DFT results

Calculations on a CrHf gate electrode on a-SiO2 with r2SCAN meta-GGA (remark: a learned potential made the glass) yield a metal gate effective work function of 3.653 eV, a vacuum work function of the separated metal slab of 3.477 eV and an unrelaxed W_ad of 2.622 J/m2.